We ran hybrid DFT (HSE06) on O as an interstitial at the interface of CoSi2(001) on Si(001), with half a plane of Co (1.69×10¹⁴ per cm²) (remark: the contact is strongly strained; an idealized interface; the same calculation in r2SCAN failed its lab check) and found that its segregation energy from bulk Si is -0.48 eV, its ΔE_seg (CoSi2 bulk → interface) is -1.60 eV and its relative solute energy in bulk CoSi2 (solute in bulk Si taken as zero) is 1.12 eV.
We ran DFT (r2SCAN) on interfacial Li_i in Si0.5Ge0.5/Si(001) (2D concentration of 0.84×10¹⁴ atoms per cm²) (remark: the alloy is an ordered stand-in) and found that its segregation energy from bulk Si is -0.06 eV and its ΔE_seg (Si0.5Ge0.5 bulk → interface) is -0.01 eV.
When Ni dopant on the interfacial Co site of the CoSi2(001)/Si(001) contact, sevenfold interface structure (2D concentration of 1.69×10¹⁴ atoms per cm²) is calculated with DFT (r2SCAN) (remark: the contact is strongly strained; an idealized interface; this method failed its lab check), the ΔE_seg (CoSi2 bulk → interface) is -0.18 eV.
We ran DFT (r2SCAN) on Ga substituting for Si at the Si(001)/SiO2 interface (abrupt model) (2D concentration of 0.42×10¹⁴ atoms per cm²) (remark: a nearly equal site gives another shift; an idealized interface; this method failed its lab check) and found that its segregation energy from bulk Si is -0.09 eV.
We ran DFT (r2SCAN) on Bi_Ge at the NiGe(010)/Ge(001) interface (2D concentration of 0.78×10¹⁴ atoms per cm²) (remark: the reference site may not be converged; an idealized interface; this method failed its lab check) and found that its segregation energy from bulk Ge is -0.90 eV and its ΔE_seg (NiGe bulk → interface) is -1.01 eV.
When nitrogen replacing silicon at the interface between CoSi2(001) and Si(001), with half a layer of cobalt (2D concentration of 1.69×10¹⁴ atoms per cm²) is calculated with DFT (r2SCAN) (remark: another sort of site lies lower; the contact is strongly strained; a lone dopant may differ; an idealized interface; this method failed its lab check), the segregation energy from bulk Si is -0.95 eV, the ΔE_seg (CoSi2 bulk → interface) is -2.99 eV and the relative solute energy in bulk CoSi2 (solute in bulk Si taken as zero) is 2.04 eV.
When Ga_Si at the Er3Si5(0001)/Si(111) interface (2D concentration of 1.3×10¹⁴ atoms per cm²) is calculated with DFT (r2SCAN) (remark: a nearly equal site gives another shift; the reference site may not be converged; an idealized interface; this method failed its lab check), the segregation energy from bulk Si is -0.84 eV, the ΔE_seg (Er3Si5 bulk → interface) is 0.08 eV and the relative solute energy in bulk Er3Si5 (solute in bulk Si taken as zero) is -0.92 eV.
We ran hybrid DFT (HSE06) on S_Si at the NiSi(100)/Si(111) interface (2D concentration of 1.3×10¹⁴ atoms per cm²) (remark: the contact is strongly strained; the reference site may not be converged; an idealized interface; the same calculation in r2SCAN failed its lab check) and found that its segregation energy from bulk Si is -1.80 eV, its ΔE_seg (NiSi bulk → interface) is -1.09 eV and its relative solute energy in bulk NiSi (solute in bulk Si taken as zero) is -0.71 eV.